compound; symmetry; case; method; volume [Å^3/atom]
Cm6NiTe2; P-62m, hexagonal; -; r²SCAN; 28.0
Ni2O(SO4)2·9H2O; P1, triclinic; -; HSE06+D3; 8.5
Ti2TcAl; Fm-3m, cubic; -; r²SCAN; 15.3
HfTi2S6; P-31m, trigonal; (0001)-plane biaxial strain: -0.5%; rVV10; 20.5
HfTi3In2C2; P3m1; -; r²SCAN; 15.7
Na3BeO3; P2_1/c, monoclinic; -; r²SCAN; 11.4
Ni7Fe2S8; R-3m, rhombohedral; -; r²SCAN; 15.2
AgSb2; P-3m1, trigonal; -; r2SCAN+rVV10; 25.2
TiRuAs; P-62m; -; r²SCAN; 14.9
VBSbO; P4/nmm, tetragonal; -; r²SCAN; 16.2
Rb3CeNp2S6; C2/m, monoclinic; -; r2SCAN+rVV10; 28.9
Ca3Au2Zn; Pnma, orthorhombic; -; r²SCAN; 25.8
Mg3ZnS3Te; Pm, monoclinic; -; HSE; 24.3
Sb3TeS; P2/m; 1 + 1 superlattice; GGA-PBEsol; 27.8
CsLaMnS3; Cmcm, orthorhombic; -; r2SCAN+rVV10; 29.8
Co4Pt5Cu; Cm, monoclinic; -; EAM (force field); 12.9
delafossite YCuO2; R-3m; -1% biaxial strain in the (11-20) plane; r²SCAN; 15.1
K2OsCl4F2; I4/mmm, tetragonal; -; r2SCAN+rVV10; 22.5
ScNi2Zn; P4/mmm, tetragonal; -; HSE; 13.7
Sr2ScWS3O3; Cm; -; r²SCAN; 17.9
In2NbPO8; Amm2; -; GGA-PBEsol; 13.4
Y2Zr2PbSb; Imma; -; GAM; 26.6
La2Ni4PtSb3; P-4m2, tetragonal; -; r²SCAN; 19.4
CaV2O5; Cmcm, orthorhombic; -; r2SCAN+U; 14.4